Calculated properties

At the DFT (PBEsol) level, Cs2SnS2O8 (R-3m, No. 166) shows a lowest optical phonon at the zone centre (negative if imaginary) of -29.91 cm⁻¹, a mean electronic relative permittivity of 3.219, a long-wavelength refractive index (mean over directions) of 1.794 and a birefringence (extraordinary less ordinary index) of -0.103.
At the r2SCAN shifted to the HSE06 gap+SOC level, BaBiAuSe3 (P2_1/m, No. 11) shows a calculated onset above band gap of 0.61 eV, an onset of direct absorption at 10 per μm of 2.15 eV, a direct absorption at 589 nm of 9.0 per μm and an efficiency of an ideal solar cell 0.5 μm thick by direct absorption of 16.7 %.
According to r2SCAN meta-GGA, Ba4InGe3 (Pmm2, No. 25) has a states at the Fermi level of 0.35 per eV per atom.
According to r2SCAN+rVV10, HgC10N2H8Br2 (Cmmm, No. 65) has a hole density of states mass of 3.2 m_e, an effective density of valence states at 300 K of 1.4e+20 per cm³ and a distance to the next valence band of 0.06 eV.
At the HSE06 hybrid DFT level, Ba3Al2N4 (Pnna, No. 52) (temperature: 300) shows a lattice thermal conductivity in its best direction at 300 K by the Boltzmann equation in HSE06 of 5.48 W/(m K), a mean lattice thermal conductivity with one isotope of each element at 300 K by the Boltzmann equation in HSE06 of 2.97 W/(m K), a share of the heat-carrying phonons' scattering that is by four-phonon collisions at 300 K by the Boltzmann equation in HSE06 of 6.5 %, a free path beyond which half of the heat is carried at 300 K by the Boltzmann equation in HSE06 of 6.0 nm, a lattice thermal conductivity along a at 300 K by the Boltzmann equation in HSE06 of 1.66 W/(m K) and a lattice thermal conductivity along b at 300 K by the Boltzmann equation in HSE06 of 5.48 W/(m K).
At the r2SCAN meta-GGA level, Ba2PrPaO6 (P21/c) shows an energy of formation of -3.54 eV per atom.
According to r2SCAN meta-GGA, La3BeSbS7 (P6_3, No. 173) has a field gradient Vzz (La) of -7.98 ×10²¹ V/m², a field gradient's asymmetry (La) of 0.66, a quadrupole coupling size (La) of 39.7 MHz, a highest NQR line (La) of 8.12 MHz, a field gradient Vzz (Be) of 0.126 ×10²¹ V/m² and a field gradient's asymmetry (Be) of 0.00.
At the DFT (PBEsol) level, layered perovskite Nd2Ti2O7 shows an electronic permittivity of 5.60.
According to r2SCAN+rVV10 with HSE06 band edges, Fm-3m CaF2(111) on P63/mmc WS2(0001) has a valence offset (film less substrate) of -4.46 eV and a conduction offset (film less substrate) of 3.53 eV.
At the DD-RSH-CAM level, silicon on the gallium site in tetragonal AgGaS2 shows a transition level above valence band (+1/0) of 2.76 eV and a transition level below conduction band (+1/0) of 0.03 eV.
At the r2SCAN+U level, VO (Pmmn) shows a bulk modulus of 180 GPa.
At the DFT (PBEsol) level, PdFe2CoNi (P4mm, No. 99) shows a volume of 11.7 Å³ per atom.
According to r2SCAN+U, suzukiite (BaVSi2O7) has a rms displacement along one axis at 298 K (Ba) of 0.079 Å, a rms displacement along one axis at 298 K (V) of 0.069 Å, a rms displacement along one axis at 298 K (Si) of 0.066 Å and a rms displacement along one axis at 298 K (O) of 0.094 Å.
According to r2SCAN+U+rVV10, Cs3KCr2Br9 (P-3m1, No. 164) has an electron mass (in the ab plane) of 0.94 m_e and an electron mass (along c) of 1.5 m_e.
According to HSE06 hybrid DFT, RbCuO (I4/mmm) has a calculated least direct gap of 2.75 eV and a calculated band gap with spin-orbit coupling of 2.75 eV.
At the r2SCAN with HSE06 band edges level, Cu3Ru on top of a-SiO2 (remark: a learned potential made the glass; doubtful) shows a hole barrier of 5.12 eV.
According to MACE-MPA-0 (machine-learned potential), NdRh2Cd (Pmma, No. 51) has a volume of 21.3 Å³ per atom.
At the TM level, TiCuAu (P6/mmm) shows a density of states within about 0.4 eV of the Fermi level of 0.736 states/eV per atom.
At the r2SCAN+rVV10 level, Tl3BiO3 (P21/m) shows an energy above hull of 16 meV/atom, a cohesive energy of 3.50 eV/atom, a density of 9.83 g/cm³ and a formation energy with spin-orbit coupling of -0.798 eV/atom.
At the r2SCAN meta-GGA level, germanium on the silicon site in Si42.86N57.14 glass (mean of the individual site values) (remark: the same calculation in HSE06 failed its lab check in oxides; a learned potential made the glass) shows a transition level above valence band (+1/0) of -0.17 eV, a transition level above valence band (0/-1) of 2.40 eV, a transition level above valence band (-1/-2) of 2.20 eV and a transition level above valence band (0/-2) of 2.30 eV.
According to r2SCAN meta-GGA, LiPrW2O8 (P-1, No. 2) has an elastic constant (C44) of 44.7 GPa, an elastic constant (C55) of 38.5 GPa, an elastic constant (C66) of 39.2 GPa, an elastic constant (C14) of 10.1 GPa, an elastic constant (C15) of -6.4 GPa and an elastic constant (C16) of 8.3 GPa.
According to r2SCAN meta-GGA, WIr on c-BN(001) has an interface energy of 4.17 J/m².
According to r2SCAN+rVV10, ZrTeS (P63mc) has an exfoliation energy of 17.7 meV/Å², an exfoliation energy of 75 meV/atom and a layer step in vacuum level of 0.04 eV.
At the r2SCAN meta-GGA level, Mg6ZnSn (Amm2, No. 38) shows a width of hyperbolic range of 0.00 eV and a mean interband ε2 from 800 to 2500 nm of 80.